Calculations on RbLu2F7 [Fd-3m, #227] with PBE yield a magnetic moment of 0.00 μB per formula unit.
With rMS-RPBEl, we obtain for MnCoGa [I4mm, #107] a magnetic moment of 5.00 μB per formula unit.
With PW91, we obtain for CaMnBi2 [P4/nmm, #129] (remark: not the ground state) a magnetic moment of 3.49 μB per formula unit.
With r²SCAN+U, we obtain for Ca3Co2Te2O12 [P1, #1] a magnetic moment of 0.00 μB per formula unit.